Calculated properties

Crystal	Space group	Method	Absorptive part ε$_2$ of the interband dielectric function averaged from 800 to 2500 nm
Ru$_6$ScY$_5$	No. 71	r2SCAN	11
ZnNiMn	No. 44	r2SCAN	9.3
Sn$_4$RhSc	No. 140	r2SCAN	47
PdMg$_3$	No. 194	r2SCAN	23
Ga$_4$La$_3$Cl	No. 140	r2SCAN	25
PdNiYGe$_2$	No. 119	r2SCAN	25
Pt$_2$Pd$_4$Mg$_2$B	No. 139	r2SCAN	36
SnRu$_5$Hf$_4$	No. 123	r2SCAN	27
ordered Pd$_3$Ga$_{0.5}$Al$_{0.5}$	No. 123	r2SCAN	28
MnHf$_2$B$_2$	No. 127	r2SCAN	27
Ti$_3$NS$_3$	No. 11	r2SCAN	19
In$_5$CaO$_8$	No. 216	r2SCAN	1.1
Ga$_2$Sr$_3$Ge$_2$	No. 12	r2SCAN	13
MnCo2CuN	P4/mmm	r2SCAN	20
Pt2ZrAl	Pnma	r2SCAN	30
Cu2PdAsSe4	I-4	r2SCAN	18
Au$_4$Sr$_3$Ge$_4$	No. 71	r2SCAN	27
BiAuPd$_4$	No. 12	r2SCAN	42
InTa$_3$B$_2$	No. 194	r2SCAN	28
Ru$_4$Ta$_3$Mg	No. 47	r2SCAN	28
CoTi$_2$Ge$_2$	No. 12	r2SCAN	36
Zn$_3$Au$_9$Y	No. 12	r2SCAN	54
NiRhPt2	P4/mmm	r2SCAN	53
SrNiO3	Pm-3m	r2SCAN+U	13
SnPt$_6$Nb	No. 123	r2SCAN	34
Ni$_7$Cr	No. 187	r2SCAN	63
Pt$_5$Pd$_2$La$_2$Sb	No. 127	r2SCAN	39
Zn$_8$AgMg$_3$	No. 160	r2SCAN	55
ZnMn$_4$C$_2$P	No. 187	r2SCAN	26
Ni$_2$CoHf	No. 123	r2SCAN	22
VFeCoNi	Pmmm	r2SCAN	35
Sn$_2$AgCaSe$_4$	No. 10	r2SCAN+rVV10	7.7